Compound; Space group; Case; Method; Remark; Result
ZnS2C2O6F6; R-3, rhombohedral; nanosheet, number of layers: 1; r²SCAN+D3(BJ); -; electron effective mass 1.02 m_e
Cu2BeGeTe4; I-4; -; r²SCANh; -; "calculated least direct gap 1.04 eV; density 5.85 g/cm³; energy above competing phases -3 meV/atom"
Cd3Te2Se; Cc, monoclinic; (010) slab, top layer Cd, then Te, from the bulk band edges; r²SCAN+rVV10; -; surface ionization energy 5.62 eV
Na3DyBr6; R3, rhombohedral; -; r²SCAN+rVV10; -; "electron mass (in the ab plane) 2.7 m_e; electron mass (along c) 14 m_e"
CdZnS2; P-4m2; S vacancy, in the growth that favours it most; r²SCAN with HSE06 band edges; further charges may be stable; "formation energy with Fermi level at valence band top (charge +2) -1.04 eV; formation energy with Fermi level at valence band top (charge +1) 0.40 eV; formation energy with Fermi level at valence band top (charge 0) 1.35 eV"
SrBiMn2O6; I4mm; -; r²SCAN+U; -; "quadrupole coupling size (Bi) 285 MHz; highest NQR line (Bi) 47.6 MHz; field gradient Vzz (Mn) 0.74 ×10²¹ V/m²; field gradient's asymmetry (Mn) 0.56; quadrupole coupling size (Mn) 5.94 MHz; highest NQR line (Mn) 1.69 MHz"
Ca2Pd9Sb4; P-3m1; Y substituting for Ca, 16.7% Y; HSE; -; density of states within about 0.4 eV of the Fermi level 0.357 states/eV per atom
La2Th2Ge3; I2_13, cubic; -; r²SCAN; -; "density 8.13 g/cm³; cohesive energy 5.33 eV/atom; states at Fermi level 0.92 per eV per atom"
Pd5Cu4; I4/mmm; -; r²SCAN; -; "plasma energy (a) 5.8 eV; plasma energy (c) 5.6 eV"
Ni4Pt2Ge; P1; -; r²SCAN; -; states at Fermi level with spin-orbit coupling 1.01 per eV per atom
Hf3ZrP4O2; Amm2; -; HSE; -; calculated band gap 0.00 eV
GaSiCN; Pmm2; -; r²SCAN; -; "density 4.80 g/cm³; cohesive energy 5.41 eV/atom"
UTiI6; C2/m; -; r²SCAN+U+rVV10; -; bulk modulus 12 GPa
SrCaCdF6; P-6, hexagonal; -; HSE; -; "calculated least direct gap 7.63 eV; calculated band gap with spin-orbit coupling 7.32 eV"
Nb4W2Ge3C3; C2/c, monoclinic; -; r²SCAN; -; "electrons per atom (filled shells, Nb 4d) 4.2; band centre from the Fermi level (filled shells, Nb 4d) -3.60 eV; electrons per atom (filled shells, W 5d) 4.9; band centre from the Fermi level (filled shells, W 5d) -3.86 eV; electrons per atom (filled shells, Ge 4s) 1.4; band centre from the Fermi level (filled shells, Ge 4s) -9.27 eV"
cubic ZrO2(111) grown on cubic PbS(100); -; -; r²SCAN+rVV10; -; "work of separation 0.52 J/m²; shortest distance across 2.61 Å; interface dipole 0.71 eV"
KAuH2F8; C2/m, monoclinic; -; HSE; -; "calculated least direct gap 4.38 eV; calculated band gap with spin-orbit coupling 4.37 eV; calculated least direct gap with spin-orbit coupling 4.37 eV"
C20H12MnN2O4; C2/c, monoclinic; -; r²SCAN+rVV10; -; electron effective mass 6.70 m_e
KRbIn2As2O; Cm, monoclinic; sheared by +2.25% between the [010] and [100] axes; HSE; -; "calculated smallest direct gap 1.453 eV; energy relative to the unstrained cell 0.829 meV/atom; shear stress 0.433 GPa"
xenotime-type ScPO4; -; Zr incorporated on the Sc sublattice; HSE; -; "transition level above valence band (+1/0) 5.56 eV; transition level below conduction band (+1/0) 1.13 eV"
CaGeTe2; Pm, monoclinic; -; r²SCAN+rVV10; -; formation energy -0.95 eV/atom
Mg4Pd2Sn3; C2/m, monoclinic; -; r²SCAN; -; "absorption of a small sphere in water (400 to 700 nm) 16 μm²/μm³; absorption of a small sphere in water (700 to 1350 nm) 4.5 μm²/μm³"
amorphous SiCaOxNy (Si:Ca = 71:29, O:N = 34:66); -; -; r²SCAN+rVV10; a learned potential made the glass; density 2.92 g/cm³
Sn4SiGe5; Imm2; -; GFN1-xTB (tight binding); -; energy of mixing from Sn2Si3 and Sn2Ge3 in the Imm2 structure -47.26 meV/atom
CdZnSnSe4; I-4; -; r²SCAN+D3(BJ); -; volume 26.8 Å³/atom
Sr(NO3)2; Pa-3, cubic; (111) slab; r²SCAN; -; surface energy 0.26 J/m2
Li5Cu2Al2; P-3m1, trigonal; -; r²SCAN; -; volume 14.2 Å³/atom
Y3IrO7; Cmcm, orthorhombic; -; r²SCAN; -; "mean Bader basin volume (Y) 12.3 Å³; mean Bader basin volume (Ir) 11.8 Å³; mean Bader basin volume (O) 13.4 Å³"
Ba3In2Ge2; Immm, orthorhombic; -; r²SCAN; -; "width of hyperbolic range 0.20 eV; mean interband ε2 from 800 to 2500 nm 11"
Na3H5Se4O16; P-1, triclinic; conduction-band electrons; HSE06 with spin–orbit coupling; -; "highest power factor over relaxation time (300 K) 3.2 ×10¹⁰ W/(m K² s); highest power factor over relaxation time (600 K) 8.7 ×10¹⁰ W/(m K² s); highest power factor over relaxation time (900 K) 15 ×10¹⁰ W/(m K² s)"
LiFeP2O7; P2_1, monoclinic; -; r²SCAN+U; -; "density 3.05 g/cm³; energy above competing phases -26 meV/atom"
ordered Cd2Sn0.5Ge0.5O4; C2/m, monoclinic; neutral O vacancy (next to 1 Ge), relative to the pure elements, supercell of 28 atoms; MACE-MPA-0 (machine-learned potential); -; formation energy 2.85 eV